Calculated properties

- Lu4Ta12O35S (#8): r2SCANh computed band gap 2.98 eV
- gallium orthovanadate (GaVO4) (#12), vacancy on the gallium sublattice (v_{Ga}): HSE06 (remark: further charges may be stable) (+3/+2) charge transition level above the VBM 0.31 eV, (+3/+2) charge transition level below the CBM 3.40 eV, (+2/+1) charge transition level above the VBM 0.94 eV, (+2/+1) charge transition level below the CBM 2.77 eV, (+1/-3) charge transition level above the VBM 1.63 eV, (+1/-3) charge transition level below the CBM 2.08 eV
- Rb2MgSnSe4 (#82): PET-OMAD-S (machine-learned potential) lowest zone-center optical phonon frequency (negative if imaginary) 33.32 cm⁻¹
- PbFCl-type NdSF, at 600 K: r2SCAN κL along a in a single 100 nm grain 2.3 W/m·K, lattice thermal conductivity along the b axis within a single 100 nm grain 2.3 W/m·K, grain-interior phonon thermal conductivity parallel to c at 100 nm grain size 2.0 W/m·K
- Ir2Cu2SO5 (#8): LDA (remark: doubtful: it includes the strain energy of another functional's geometry) formation energy -0.79 eV per atom
- K4BeP2 (R-3m), at 300 K: r2SCAN+rVV10 κL 1.7 W/m·K, isotope-pure lattice thermal conductivity (LTC) 1.7 W/m·K, lattice thermal conductivity including grain-boundary scattering (100 nm grains) 1.3 W/m·K, thermal diffusivity α (lattice only) 1.4 mm²/s, volumetric heat capacity at constant volume 1.20 MJ/(m³ K), heat-capacity-weighted phonon–phonon linewidth in per cent of frequency 4.0
- NaInSnF6 (P312): PBEsol static k value 9.4
- La8Co2Ag3 (C2/m): r2SCAN plasma frequency ωp 2.08 eV, Fermi velocity vF (rms) 2.30 ×10⁵ m/s, λ × ρ0 28.5 ×10⁻¹⁶ Ω m², minimum plasma frequency 1.85 eV, largest principal value of ωp 2.38 eV, electrical resistivity times electron mean free path (ρ·λ) for transport along the best axis 23.3 ×10⁻¹⁶ Ω m²
- LiCoIrSi (#216), 1 + 1 superlattice: PBEsol formation energy -0.58 eV per atom
- Ta3Nb2W (#11): r2SCAN small-sphere absorption in water over the 400–700 nm range 14 μm²/μm³, small-sphere absorption in water over the 700–1350 nm range 5.3 μm²/μm³
- Hf2NiRh (P21/m): r2SCAN N(EF) 0.61 per eV per atom
- ZnMoN2 (#194): r2SCAN nearest-neighbour bond length d(Mo–N) 2.12 Å, nearest-neighbour bond length d(Zn–N) 2.17 Å